Simulation summary

Calculations on CuIr2Fe in R-3m with r²SCAN yield a conventional cell volume (hexagonal axes, 12 atoms) of 159.0 Å³. Calculations on B19 IrMo in Pmma with DFT-LDA yield a conventional cell volume of 57.54 Å³ and a number of formula units Z of 2. With r2SCAN+SOC, we obtain for Al4Zn3La2Mg in P-4m2 a cell volume V of 208.0 Å³ and a number of formula units Z of 1. With r²SCAN, we obtain for Hf7Ir3 in P63mc a cell volume V (Z = 2) of 411.4 Å³. Calculations on HgCaBaP2 in Cmc21 with r²SCAN yield a volume of the unit cell (20 atoms) of 530.7 Å³. Calculations on Nb3SeS3 in P63/m with r2SCAN+rVV10 yield a cell volume (14 atoms) of 284.6 Å³. Calculations on Sr6SSe3Te2 in C2/m with HSE yield a volume of the unit cell (Z = 2) of 779.6 Å³. Calculations on BaCo2Sb2 in Fmmm with DFT-LDA (remark: doubtful) yield a conventional cell volume of 429.6 Å³, a number of formula units Z of 4 and a volume per atom of 21.48 Å³. With GGA-PBEsol, we obtain for barium zinc oxysulfide in P63mc a cell volume of 166.6 Å³, a number of formula units Z of 2 and a volume per atom of 20.82 Å³. With r²SCAN, we obtain for K2BaPo2 in P-3m1 a cell volume (Z = 1) of 233.9 Å³ and a volume per atom of 46.79 Å³. With rVV10, we obtain for Sn2Ge2STe3 in Pm a unit-cell volume of 242.6 Å³ and a number of formula units Z of 1. With GGA-PBEsol, we obtain for Cu2Pt3Ni3Co4 in I4/mmm a conventional cell volume (Z = 2) of 284.3 Å³ and a volume per atom of 11.84 Å³.